According to r2SCAN, intermetallic Ca2PdGa3 (Fmmm) has a width of the hyperbolic region of 0.00 eV and a ⟨ε_2^inter⟩ (800–2500 nm) of 24.
According to r2SCAN, intermetallic CaLa3Cu2 (Pmc21) has a width of the hyperbolic region of 0.00 eV and a ⟨ε_2^inter⟩ (800–2500 nm) of 41.
At the r2SCAN level, Ba2Nb5O9 (P4/mmm) shows a width of the hyperbolic region of 0.45 eV and a ⟨ε_2^inter⟩ (800–2500 nm) of 10.
According to r2SCAN, intermetallic Er2Mg2Ru (I4/mmm) has a width of the hyperbolic region of 0.00 eV and a ⟨ε_2^inter⟩ (800–2500 nm) of 26.
At the r2SCAN level, ordered Mg0.5Cd0.5 (Pmma) shows a width of the hyperbolic region of 0.00 eV and a ⟨ε_2^inter⟩ (800–2500 nm) of 65.
According to r2SCAN, YMg15 (P-6m2) has a width of the hyperbolic region of 0.00 eV and a ⟨ε_2^inter⟩ (800–2500 nm) of 82.
At the r2SCAN level, intermetallic Zr2Au (C2/m) shows a width of the hyperbolic region of 0.00 eV and a ⟨ε_2^inter⟩ (800–2500 nm) of 40.
At the r2SCAN level, intermetallic Mg8Pd2Cu (C2/m) shows a width of the hyperbolic region of 0.00 eV and a ⟨ε_2^inter⟩ (800–2500 nm) of 42.
According to r2SCAN, intermetallic Pd6CuAg2 (Fmmm) has a width of the hyperbolic region of 0.00 eV and a ⟨ε_2^inter⟩ (800–2500 nm) of 37.
According to r2SCAN, intermetallic LaMg2Al10 (Fmmm) has a width of the hyperbolic region of 0.00 eV and a ⟨ε_2^inter⟩ (800–2500 nm) of 92.
At the r2SCAN level, the barium gold tin antimonide Ba2Au4Sn3Sb (P-4m2) shows a width of the hyperbolic region of 0.00 eV and a ⟨ε_2^inter⟩ (800–2500 nm) of 33.
At the r2SCAN level, intermetallic BaAg9In2 (R-3m) shows a width of the hyperbolic region of 0.00 eV and a ⟨ε_2^inter⟩ (800–2500 nm) of 55.
According to r2SCAN, the lanthanum nickel silicide La3Ni2Si2 (Immm) has a width of the hyperbolic region of 0.00 eV and a ⟨ε_2^inter⟩ (800–2500 nm) of 35.
At the r2SCAN level, intermetallic MgAg3Sn (Cmcm) shows a width of the hyperbolic region of 0.00 eV and a ⟨ε_2^inter⟩ (800–2500 nm) of 39.
At the r2SCAN+rVV10 level, Sn6P2TeSe3 (C2/m) shows a width of the hyperbolic region of 0.00 eV and a ⟨ε_2^inter⟩ (800–2500 nm) of 8.8.
At the r2SCAN level, intermetallic Sc2MgRh2 (P4/mbm) shows a width of the hyperbolic region of 0.00 eV and a ⟨ε_2^inter⟩ (800–2500 nm) of 45.
At the r2SCAN level, Ba2PdCu3Sn4 (P-4m2) shows a width of the hyperbolic region of 0.00 eV and a ⟨ε_2^inter⟩ (800–2500 nm) of 31.
At the r2SCAN+rVV10 level, intermetallic Ba4AuGa (P4/mmm) shows a width of the hyperbolic region of 0.00 eV and a ⟨ε_2^inter⟩ (800–2500 nm) of 26.
According to r2SCAN, HfZr5P6 (C2/m) has a width of the hyperbolic region of 0.00 eV and a ⟨ε_2^inter⟩ (800–2500 nm) of 15.
According to r2SCAN, intermetallic Ba2Rh3AgSn4 (P-4m2) has a width of the hyperbolic region of 0.00 eV and a ⟨ε_2^inter⟩ (800–2500 nm) of 34.
At the r2SCAN level, intermetallic Sc5Ru6Al (Immm) shows a width of the hyperbolic region of 0.00 eV and a ⟨ε_2^inter⟩ (800–2500 nm) of 42.
At the r2SCAN level, intermetallic Pd2Pt5In (Pbam) shows a width of the hyperbolic region of 0.00 eV and a ⟨ε_2^inter⟩ (800–2500 nm) of 68.
At the r2SCAN level, intermetallic Sr4RhZn3 (Pmm2) shows a width of the hyperbolic region of 0.00 eV and a ⟨ε_2^inter⟩ (800–2500 nm) of 30.
At the r2SCAN level, intermetallic YZrAg (Cmcm) shows a width of the hyperbolic region of 0.00 eV and a ⟨ε_2^inter⟩ (800–2500 nm) of 37.